Simulation summary

La2AuAl2 in C2/m / r2SCAN meta-GGA / colour CIELAB (L*) 79 / colour CIELAB (a*) 1 / colour CIELAB (b*) 0.00 / colour CIELAB (C*) 1
In₃Te₂Se₂ in C2/m / G₀W₀@r2SCAN / narrowing of the bands at the Fermi level by G0W0 from r2SCAN -4 % / occupied bandwidth by G0W0 from r2SCAN 7.12 eV / quasiparticle weight Z at the Fermi level by G0W0 from r2SCAN 0.70
Y3SnN in Pm-3m / r2SCAN meta-GGA / electrons per atom (filled shells, Y 4d) 2.0 / band centre from the Fermi level (filled shells, Y 4d) -2.61 eV / electrons per atom (filled shells, Sn 5s) 1.3 / band centre from the Fermi level (filled shells, Sn 5s) -8.16 eV / electrons per atom (filled shells, Sn 5p) 3.1 / band centre from the Fermi level (filled shells, Sn 5p) -2.82 eV
BiGaTeO6 in P312, electrons / HSE06+SOC / Seebeck coefficient at 600 K (doping 1e+18 per cm³) -556 μV/K / Seebeck coefficient at 600 K (doping 1e+19 per cm³) -360 μV/K / Seebeck coefficient at 600 K (doping 1e+20 per cm³) -184 μV/K / Seebeck coefficient at 600 K (doping 1e+21 per cm³) -66 μV/K
CdI2-type hafnium diselenide, at 2 GPa / rev-vdW-DF2 (remark: without LO-TO splitting) / top optical phonon 221 cm⁻¹
iron indium selenide in I4̄2m, at 300 K / r2SCAN+rVV10 / lattice thermal conductivity (a) 5.3 W/(m K) / lattice thermal conductivity (b) 5.3 W/(m K) / lattice thermal conductivity (c) 5.2 W/(m K)
AgIn₂SbTe₂ in I4̄m2 / r2SCAN+rVV10 / distance to the next valence band 0.00 eV
NbGe2 in Fddd, interstitial O / r2SCAN meta-GGA (remark: in a cell of 18 atoms) / binding energy of one added O atom 0.52 eV / volume that one added O atom takes up 16.1 Å³
C₁₀H₁₆Cl₅Cu₃N₄Se₂ in C2/c / r2SCAN+rVV10 shifted to the HSE06 gap / refractive index at 589 nm (at 36° from a) 1.14 / refractive index at 589 nm (along b) 1.94 / refractive index at 589 nm (at 17° from c) 2.03
TiMnRhGe in F4̄3m / r2SCAN meta-GGA / mean on site force constant (Ti) 198 N/m / mean on site force constant (Mn) 190 N/m / mean on site force constant (Rh) 223 N/m / mean on site force constant (Ge) 169 N/m
HfTiN in P3m1 / DFT (PBEsol) / net moment 0.00 μB per atom
PtF4 in Fdd2 / r2SCAN meta-GGA (remark: signs depend on the cell's orientation) / Pockels coefficient (r51) 3.96 pm/V / Pockels coefficient (r13) 3.58 pm/V / Pockels coefficient (r42) 3.04 pm/V / Pockels coefficient (r23) 2.95 pm/V / Pockels coefficient (r33) -1.39 pm/V